Computed values

antifluorite Li2Se by MACE-MPA-0 (machine-learned potential) -> cell volume 221.4 Å³, number of atoms in the cell 12
SrBaSe2O6 in R-3, #148 by SCAN+rVV10 -> conventional cell volume (hexagonal axes, 30 atoms) 528.5 Å³, volume per atom 17.62 Å³
Hg6CdSe3Te4 in R3m, #160 by r²SCAN -> volume of the conventional unit cell (hexagonal axes) 1384 Å³, number of atoms in the cell 42
hcp Cu in P63/mmc, #194 by PBE+D3 -> conventional cell volume (2 atoms) 22.58 Å³